## orthorhombic Co2MgY6 (Immm)
r2SCAN meta-GGA results
yttrium 4d density of states at the Fermi energy per eV per yttrium atom: 1.02
cobalt 3d density of states at the Fermi energy per eV per cobalt atom: 0.70

## monoclinic C6H6AgBF4N4 (Pc)
r2SCAN+rVV10 results
elastic constant C11: 39.2 GPa
elastic constant C12: 6.3 GPa
elastic constant C13: 24.3 GPa
elastic constant C22: 28.6 GPa
elastic constant C23: 6.6 GPa
elastic constant C33: 25.2 GPa

## tetragonal AlIn2Hf5 (I4/mmm)
r2SCAN meta-GGA results
number of 3p electrons per aluminum atom in filled states: 2.4
aluminum 3p band centre (filled states only, Fermi level at zero): -2.63 eV

## orthorhombic Sn2CuRh2 (Pmma)
r2SCAN meta-GGA results
elastic constant C44: 70.7 GPa
elastic constant C55: 7.8 GPa
elastic constant C66: 76.1 GPa

## orthorhombic Sn3Sc7C2 (Cmmm)
r2SCAN meta-GGA results
elastic constant C55: 71.9 GPa
elastic constant C66: 64.3 GPa

## orthorhombic K3YB2O6 (Pnnm)
HSE06 hybrid DFT results
ε_inf: 2.61
optical refractive index: 1.62
linear birefringence: 0.076
reflectance in the transparent region below the gap: 0.055
electronic polarizability α_e: 14.7 Å³ per formula unit

## orthorhombic Zn8Ag3Y3 (Immm)
r2SCAN meta-GGA results
average Bader charge of Y: 1.67 e
average Bader charge of Ag: -0.54 e
average Bader charge of Zn: -0.42 e

## LaRhBi2 (I4/mmm)
r2SCAN+rVV10 results
EFG V_zz (La): -2.80 ×10²¹ V/m²
EFG asymmetry (La): 0.00
magnitude of e²qQ/h at the La site: 14.0 MHz
highest-frequency La NQR line: 2.99 MHz
EFG V_zz (Rh): -1.89 ×10²¹ V/m²
EFG asymmetry (Rh): 0.00

## monoclinic NpRb2SbTe4 (P2/m)
r2SCAN+rVV10 results
EFG V_zz (Sb): 3.82 ×10²¹ V/m²
EFG asymmetry (Sb): 0.79
magnitude of e²qQ/h at the Sb site: 50.1 MHz
highest-frequency Sb NQR line: 13.7 MHz

## trigonal PbZnMgAs2 (P3m1)
r2SCAN shifted to the HSE06 gap results
calculated onset energy in excess of the band gap E_g: 0.71 eV
direct absorption edge (α = 10 μm⁻¹): 1.70 eV
optical absorption coefficient for vertical transitions at a wavelength of 589 nm: 41 per μm
ideal PCE at 0.5 μm absorber thickness (direct transitions only): 5.0 %

## SnSe2 monolayer/Pd(111)
r2SCAN+rVV10 results
remark: the sheet didn't stay whole
work of adhesion W_adh for rigid separation: 2.04 J m⁻²
interface distance d: 2.06 Å
contact work function: 5.27 eV
VL shift on addition of the two-dimensional layer: -0.107 eV

## SnSi3 (Pmmn), -2.25% biaxial strain in the (010) plane, other dimensions held
HSE06 hybrid DFT results
lowest q = 0 optical phonon frequency ν_opt (minus sign if imaginary): 73.81 cm⁻¹

## rhombohedral Ti4ZrSe8 (R-3m)
r2SCAN meta-GGA results
unscreened plasma frequency: 2.30 eV
v_F,rms: 3.06 ×10⁵ m/s
ρ·λ: 32.5 ×10⁻¹⁶ Ω m²
minimum plasma frequency: 1.64 eV
highest plasma frequency ω_p in any direction: 2.57 eV
ρ_0λ along the best axis: 26.5 ×10⁻¹⁶ Ω m²

## orthorhombic MoZn3N4 (Pmn2_1)
r2SCAN meta-GGA results
calculated bandgap: 2.45 eV

## triclinic Ti2Te3 (P-1)
r2SCAN+rVV10 results
net magnetization: 0.00 μ_B/atom

## rock salt SrTe (Fm-3m), point defect Y_Sr
r2SCAN+rVV10 with HSE06 band edges results
remark: further charges may be stable
zero-phonon transition energy for hole capture by the q = 0 defect: 2.30 eV

## triclinic C14H13N5O5 (P-1), point defect Cl_O, 2i site at (0.38, 0.73, 0.93), in equilibrium with the host's decomposition products
r2SCAN+rVV10 with HSE06 band edges results
defect formation energy at mid-gap: 1.10 eV

## monoclinic AgFeS2O8 (C2/m)
HSE06 hybrid DFT results
ε_inf: 3.13
optical refractive index: 1.77
linear birefringence: 0.050
reflectance in the transparent region below the gap: 0.077
electronic polarizability α_e: 15.2 Å³ per formula unit

## tetragonal ordered Ni3Sn0.5Ge0.5 (P4/mmm)
r2SCAN meta-GGA results
fractional change in magnetic moment per fractional change in volume: 4.04
incompressibility K: 199 GPa

## monoclinic CdPb3K8Cl16 (C2/m)
r2SCAN+rVV10 results
net magnetization: 0.00 μ_B/atom

## tetragonal Rh3ZrHf2 (P4/mmm)
r2SCAN meta-GGA results
number of 5d electrons per hafnium atom in filled states: 2.9
hafnium 5d band centre (filled states only, Fermi level at zero): -3.43 eV
number of 4d electrons per zirconium atom in filled states: 2.9
zirconium 4d band centre (filled states only, Fermi level at zero): -2.26 eV
number of 4d electrons per rhodium atom in filled states: 8.3
rhodium 4d band centre (filled states only, Fermi level at zero): -3.33 eV

## CdZn4SeTe4 (R3m), +1.2% biaxial strain in the (10-10) plane
HSE06 hybrid DFT results
perpendicular strain ε_⊥ along the (10-10) normal: -0.944 %

## tetragonal Al3AgCu2 (P4/mmm)
r2SCAN meta-GGA results
ΔH_f: -0.10 eV/atom

## tetragonal MnNb4Si (P4/mcc)
r2SCAN with spin–orbit coupling results
Nb orbital moment for magnetization along the c axis: -0.002 Bohr magnetons
Nb orbital moment for magnetization along the a axis: -0.002 Bohr magnetons

## rhombohedral MnTiB2O6 (R-3), at T = 300 K
r2SCAN+U results
frequency ω at which the normalized cumulative κ_L reaches 50%: 101 cm⁻¹
frequency ω at which the normalized cumulative κ_L reaches 90%: 248 cm⁻¹

## orthorhombic Be3Zn2Si5N10 (Pna2_1)
HSE06 hybrid DFT results
cell volume per atom: 9.1 Å³ per atom

## tetragonal Ag2Pd4Ca (I4/mmm)
r2SCAN meta-GGA results
EFG V_zz (Ca): 0.60 ×10²¹ V/m²
EFG asymmetry (Ca): 0.00
magnitude of e²qQ/h at the Ca site: 0.593 MHz
highest-frequency Ca NQR line: 0.127 MHz
EFG V_zz (Pd): 5.22 ×10²¹ V/m²
EFG asymmetry (Pd): 0.59

## Tl2PbIn2Br6 (C2/m)
r2SCAN+rVV10 results
number of 6s electrons per thallium atom in filled states: 1.9
mean energy of the filled thallium 6s states measured from the valence band edge: -4.37 eV
number of 6p electrons per thallium atom in filled states: 0.8
number of 6s electrons per lead atom in filled states: 2.0
mean energy of the filled lead 6s states measured from the valence band edge: -7.24 eV
number of 6p electrons per lead atom in filled states: 1.4

## orthorhombic N2O (Pnma), pressurized to 8 GPa
DFT-LDA results
remark: doubtful
reciprocal of the direction-averaged inverse hole effective mass: 3.060 m_e

## tetragonal CdAgAsO4 (I-4), lattice fixed to that of AgZnAsO4
HSE06 hybrid DFT results
calculated bandgap: 2.28 eV

## trigonal Zr2C (P-3m1)
r2SCAN meta-GGA results
incompressibility K: 118 GPa

## monoclinic Be3MgO4 (Cm)
DFT (PBEsol) results
cell volume per atom: 8.1 Å³ per atom